First-principles data

## SrSiP2 in I-42d, wavelength: 1550
crystal optics for second-harmonic generation (r2SCAN+rVV10's bands, shifted to HSE06's gap) results
Poynting-vector walk-off ρ (optimal PM direction, λ = 1550 nm): 4.6 °
birefringence value (Δn) at λ = 1550 nm: 0.217
minimum phase-matchable second-harmonic wavelength λ_SH: 721 nm